First-principles data

## stannite copper zinc tin selenide
LDA results
unit cell volume: 350.3 Å³
number of formula units Z: 2

## tetragonal Ti2SnAsTe2 in #115
r2SCAN+D3(BJ) results
unit cell volume (6 atoms): 124.9 Å³

## Na2LaYS4 in P2/m
r2SCAN results
unit cell volume: 192.0 Å³
number of formula units Z: 1

## monoclinic Ge8S5SeTe2 in #10
r2SCAN results
unit cell volume: 351.9 Å³
number of formula units Z: 1

## hexagonal Hf3Zr3GeSb2 in #189
r2SCAN results
unit cell volume: 192.5 Å³
number of atoms in the cell: 9

## trigonal RbPbSbCl6 in #149
PET-OMat-S (machine-learned potential) results
unit cell volume: 335.3 Å³
number of atoms in the cell: 9

## zinc-blende aluminium nitride
PBEsol results
unit cell volume (Z = 4): 84.47 Å³

## orthorhombic FeInN2 in #33
r2SCAN results
unit cell volume: 213.0 Å³
number of formula units Z: 4

## trigonal HfTi2SSe5 in #156
rVV10 results
unit cell volume (Z = 1): 208.3 Å³
volume per atom: 23.14 Å³

## tetragonal BaPtAl6 in #123
r2SCAN results
unit cell volume: 165.7 Å³
number of formula units Z: 1

## trigonal BaPb2F6 in #164
PBE0 results
unit cell volume (Z = 1): 164.9 Å³
volume per atom: 18.32 Å³

## tetragonal Na2CaV4O12 in #125
r2SCAN results
unit cell volume (38 atoms): 529.7 Å³

## HfTiCu2Ge2 in Cmmm
PBE results
unit cell volume: 377.3 Å³
number of formula units Z: 4

## monoclinic tetraarsenic pentasulfide in #4
r2SCAN+D3(BJ) results
unit cell volume (Z = 2): 465.9 Å³
volume per atom: 25.88 Å³

## hexagonal Hf6NiGa2 in #189
BEEF-vdW results
unit cell volume (9 atoms): 174.9 Å³

## tetragonal HfCuGeSi in #129
SevenNet-l3i5 (machine-learned potential) results
unit cell volume (8 atoms): 126.8 Å³

## hexagonal Ba3LuB9O18 in #176
r2SCAN results
unit cell volume: 750.2 Å³
number of formula units Z: 2

## monoclinic Y2Mn7O10 in #12
r2SCAN+U results
unit cell volume: 475.8 Å³
number of formula units Z: 2

## monoclinic In4AsPSb2 in #8
WC results
unit cell volume: 485.5 Å³
number of formula units Z: 2

## zinc-blende aluminum monophosphide
PET-OMat-S (machine-learned potential) results
unit cell volume (8 atoms): 167.1 Å³

## BiInO3 in Pna21
r2SCAN results
unit cell volume: 283.6 Å³
number of atoms in the cell: 20

## B2 PtAl in Pm-3m
WC results
unit cell volume: 28.86 Å³
number of formula units Z: 1

## orthorhombic Ba2AuSbS4 in #47
r2SCAN results
unit cell volume: 231.2 Å³
number of formula units Z: 1

## TlCu4Se3 in P4/mmm
r2SCAN results
unit cell volume (8 atoms): 155.3 Å³
volume per atom: 19.41 Å³